When HgZn4S3Te2 (space group R3m) is calculated with PBEsol (remark: doubtful: the k-mesh, or the interpolation on it, may be too coarse), the unit cell volume (hexagonal axes) is 717.9 Å³ and the number of atoms in the cell is 30.